Boltzmann equation in r2SCAN run on monoclinic Cd5HgO6 [C2/m] (remark: without scattering by electrons) finished: lattice thermal conductivity anisotropy ratio κ_max/κ_min at room temperature (BTE, r2SCAN) = 1.07, lowest principal lattice thermal conductivity at room temperature from the phonon Boltzmann equation with r2SCAN force constants = 3.92 W m-1 K-1, lattice thermal conductivity (κxx + κyy + κzz)/3 at room temperature in r2SCAN = 4.03 W m-1 K-1
r2SCAN+rVV10 shifted to the HSE06 gap run on rhombohedral Na4S8U3 [R-3m] finished: no(589 nm) = 3.06, RI at 589 nm (along c) = 2.04
r2SCAN+DMFT at 600 K with a fixed double counting run on FeNiGe [Cmcm], double counting: fixed, bands: r2scan, kelvin: 600 finished: magnetic-ion PDOS normalized to the total DOS at the poorer DMFT gap edge (0 when the gap is absent or determined by a wide band) = 0.00 %
HSEsol run on lanthanum zirconate pyrochlore (remark: without LO-TO splitting) finished: highest phonon wavenumber at q = 0 (without LO–TO splitting) = 760 cm⁻¹
r2SCAN+rVV10 run on trigonal Br6KLiRu [P312] finished: electron effective mass m* = 10.00 mₑ
anisotropic Eliashberg theory in r2SCAN run on orthorhombic Ag3Ba4Li [Pmm2] finished: anisotropic Migdal–Eliashberg critical temperature Tc (r²SCAN, SOC-corrected where applicable) = 0.0 K
DFT-HSE06 run on K3BS3 [P21/c] finished: computed band-gap energy = 3.81 eV
DFT-HSE06 run on CaB2O(OH)6·2H2O [P-1], (100) surface, ending in half a plane of H over O, H, half a plane of H and H, from the bulk band edges finished: surface ionization energy = 7.68 eV